We ran DFT-PBEsol on rhombohedral Co2Fe5 (R-3m, rhombohedral) and found that its unit cell volume (hexagonal axes) is 231.4 Å³, its number of formula units Z is 3 and its volume per atom is 11.02 Å³.
We ran r2SCAN+rVV10 on orthorhombic K2TeOF4 (Cmcm, orthorhombic) and found that its unit cell volume (32 atoms) is 537.9 Å³ and its volume per atom is 16.81 Å³.
We ran r2SCAN+U on tetragonal MnOF (P-421m, tetragonal) and found that its unit-cell volume (Z = 4) is 131.0 Å³.
When LaNi2RuB2 (Cmmm) is calculated with DFT-r2SCAN, the cell volume (12 atoms) is 147.0 Å³ and the volume per atom is 12.25 Å³.
When orthorhombic AlCoSc (Amm2, orthorhombic) is calculated with DFT-r2SCAN, the unit cell volume (Z = 8) is 373.0 Å³ and the volume per atom is 15.54 Å³.
When monoclinic Ge2PN3 (P21, monoclinic) is calculated with DFT-r2SCAN, the cell volume is 146.6 Å³, the number of formula units Z is 2 and the volume per atom is 12.22 Å³.
When orthorhombic SnZn2AuLa (Imm2, orthorhombic) is calculated with DFT-r2SCAN, the unit cell volume (10 atoms) is 218.4 Å³.
When tetragonal Ni3Co (I4/mmm, tetragonal) is calculated with DFT-r2SCAN, the unit cell volume is 169.3 Å³ and the number of atoms in the cell is 16.
When monoclinic Zn21Ir14Ru15Mo10 (C2/m, monoclinic) is calculated with DFT-r2SCAN, the unit cell volume is 1684 Å³ and the number of formula units Z is 2.
We ran revTPSS on ScCu2 (I4/mmm) and found that its cell volume V (Z = 2) is 87.42 Å³.
We ran DFT-PBEsol on monoclinic HgSb2SeSCl2 (Cm, monoclinic) and found that its unit-cell volume (Z = 2) is 375.9 Å³.
We ran r2SCAN+D3(BJ) on rhombohedral Sb2Se2Te (R-3m, rhombohedral) and found that its volume of the conventional unit cell (hexagonal axes, 15 atoms) is 431.1 Å³.
When CaBePN3 (Pna21) is calculated with DFT-r2SCAN, the unit cell volume is 238.3 Å³ and the number of atoms in the cell is 24.
We ran PET-MAD-S 1.6 (machine-learned potential) on PtMoS4 (Imma) and found that its unit cell volume is 468.7 Å³, its number of atoms in the cell is 24 and its volume per atom is 19.53 Å³.
When orthorhombic K4O5N2 (Ccce, orthorhombic) is calculated with DFT-r2SCAN, the unit cell volume is 831.6 Å³, the number of atoms in the cell is 44 and the volume per atom is 18.90 Å³.
When ScYSi2O7 (C2) is calculated with DFT-PBE, the unit-cell volume (Z = 2) is 273.9 Å³.
When tetragonal SnGe6Si (I-42m, tetragonal) is calculated with DFT-HSE06, the volume of the conventional unit cell is 381.3 Å³ and the number of atoms in the cell is 16.
We ran DFT-r2SCAN on ScGa2AlN4 (I-4) and found that its cell volume V is 190.4 Å³ and its number of formula units Z is 2.
When UPtIn (P-62m) is calculated with MACE-MPA-0 (machine-learned potential), the unit cell volume (9 atoms) is 196.5 Å³.
We ran DFT-r2SCAN on Pd5TlSb3 (Cmcm) and found that its unit cell volume is 766.1 Å³ and its number of atoms in the cell is 36.
When BaZrS3 (Pm-3m) is calculated with PET-MAD-S 1.6 (machine-learned potential), the unit cell volume is 127.2 Å³ and the number of formula units Z is 1.
When tetragonal LiAlO2 (lithium aluminate) (I-42d, tetragonal) is calculated with DFT-HSE06, the unit cell volume is 161.3 Å³ and the number of formula units Z is 4.
When orthorhombic Al2B3N4As (Imm2, orthorhombic) is calculated with DFT-r2SCAN, the unit cell volume is 182.2 Å³ and the number of formula units Z is 2.
We ran HSE12s on monoclinic Al5Rh2Ti (P2/m, monoclinic) and found that its volume of the unit cell is 116.2 Å³ and its number of atoms in the cell is 8.